Calculated properties

Crystal	Space group	Case	Theory	Remark	Result
Zr<sub>3</sub>Ir<sub>2</sub>CuZnAl<sub>2</sub>	Amm2	-	DFT-r2SCAN	-	elastic constant (C44) 78.7 GPa; elastic constant (C55) 98.8 GPa; elastic constant (C66) 100 GPa
K2Mn3F8	C2/m	-	r2SCAN+U	-	magnetisation 0.81 T
Cu<sub>2</sub>HgSiSeS<sub>3</sub>	Cm	-	DFT-PBEsol	-	volume 19.5 Å³ per atom
orthorhombic InS (101) grown on orthorhombic Na<sub>2</sub>PtO<sub>2</sub> (011)	-	-	r2SCAN+rVV10	-	work of separation 0.70 J/m²; shortest distance across 2.18 Å; interface dipole 2.03 eV
Nb<sub>2</sub>Ru<sub>3</sub>Si<sub>2</sub>	R3m	-	DFT-r2SCAN	signs depend on the cell's orientation	piezoelectric strain coefficient (d15) -5.0 pC/N; piezoelectric strain coefficient (d22) 0.3 pC/N; piezoelectric strain coefficient (d31) -1.2 pC/N; piezoelectric strain coefficient (d33) 3.2 pC/N
rhombohedral PdCoO<sub>2</sub> (01-15) grown on sillenite Bi<sub>12</sub>SiO<sub>20</sub> (100)	-	-	r2SCAN+rVV10	this method failed a lab check: work of separation	work of separation 1.41 J/m²
RbAgOsCl<sub>6</sub>	P1	-	r2SCAN+rVV10	-	energy above hull 60 meV/atom; cohesive energy 3.31 eV/atom; density 4.09 g/cm³; formation energy with spin-orbit coupling -1.046 eV/atom
BaSbTe<sub>2</sub>F	P4/nmm	-	r2SCAN+rVV10	has imaginary modes; without LO-TO splitting	highest zone-center phonon 274 cm⁻¹
C15 PrOs<sub>2</sub>	-	-	DFT-r2SCAN	-	shear modulus 14.3 GPa; Young's modulus 41.9 GPa; Poisson ratio 0.47; density 15.2 g/cm³; hydrostatic bulk modulus 205 GPa; universal anisotropy index 6.8
Sm<sub>2</sub>(CN<sub>2</sub>)<sub>3</sub>	C2/m	(100) face, N termination above C	DFT-r2SCAN	-	surface energy 0.48 J/m²
WC-type RuC	-	-	DFT-r2SCAN	-	density of states within about 0.4 eV of the Fermi level 0.572 states/eV per atom
Ca7Sb3N2	Cmmm	-	DFT-r2SCAN	-	electrons per atom (filled shells, Sb 5s) 1.8; band centre from the Fermi level (filled shells, Sb 5s) -8.49 eV; electrons per atom (filled shells, Sb 5p) 4.7; band centre from the Fermi level (filled shells, Sb 5p) -1.60 eV; electrons per atom (filled shells, N 2p) 4.9; band centre from the Fermi level (filled shells, N 2p) -1.46 eV